First-principles data

Task: estimate the r2SCAN+rVV10 result for Rb2NbI4Cl2 in C2/m, #12.
Answer: absolute local spin moment on Nb including SOC 0.61 μ_B

Task: estimate the DFT-r2SCAN result for UNp4S10 in I4/m, #87.
Answer: absolute local spin moment on U including SOC 1.60 μ_B, absolute local spin moment on Np including SOC 2.87 μ_B and total ms (with SOC) 13.34 μB per formula unit

Task: estimate the DFT-r2SCAN result for Co4RhIr in F-43m, #216.
Answer: absolute local spin moment on Co including SOC 2.11 μ_B, absolute local spin moment on Rh including SOC 0.89 μ_B, absolute local spin moment on Ir including SOC 0.84 μ_B and total ms (with SOC) 9.68 μB per formula unit

Task: estimate the DFT-r2SCAN result for Co5NiIr6 in Immm, #71.
Answer: absolute local spin moment on Ni including SOC 0.56 μ_B

Task: estimate the DFT-r2SCAN result for Li2Cu2NpSe4 in C2/m, #12.
Answer: absolute local spin moment on Np including SOC 2.93 μ_B

Task: estimate the DFT-r2SCAN result for HfTiIn2 in P4/mmm, #123.
Answer: absolute local spin moment on Ti including SOC 0.97 μ_B

Task: estimate the DFT-r2SCAN result for Mn2PtAl in I-4m2.
Answer: absolute local spin moment on Mn including SOC 3.69 μ_B

Task: estimate the r2SCAN+U result for YBi2NiO6 in R3.
Answer: absolute local spin moment on Ni including SOC 1.74 μ_B and absolute local spin moment on O including SOC 0.15 μ_B

Q: What does DFT-r2SCAN give for MnFe4Ir15 in P4/mmm?
A: The absolute local spin moment on Mn including SOC is 3.39 μ_B and the absolute local spin moment on Fe including SOC is 3.21 μ_B.

Task: estimate the DFT-r2SCAN result for YbU4N5 in R-3m, #166.
Answer: absolute local spin moment on Yb including SOC 0.21 μ_B, absolute local spin moment on U including SOC 1.39 μ_B and total ms (with SOC) 0.17 μB per formula unit

Task: estimate the r2SCAN+rVV10 result for PuHfCl6 in C2/m, #12.
Answer: absolute local spin moment on Pu including SOC 4.97 μ_B, absolute local spin moment on Hf including SOC 0.21 μ_B and total ms (with SOC) 5.86 μB per formula unit

Q: What does DFT-r2SCAN give for ScNpO3 in Pnma?
A: The absolute local spin moment on Np including SOC is 3.20 μ_B.

Q: What does DFT-r2SCAN give for Li3USn2S6 in C2/m, #12?
A: The absolute local spin moment on U including SOC is 1.11 μ_B.

Task: estimate the DFT-r2SCAN result for MnIrS3 in R-3.
Answer: absolute local spin moment on Mn including SOC 3.89 μ_B and total ms (with SOC) 4.01 μB per formula unit

Task: estimate the DFT-r2SCAN result for LiBi2IrO6 in P21/c, #14.
Answer: absolute local spin moment on Ir including SOC 0.62 μ_B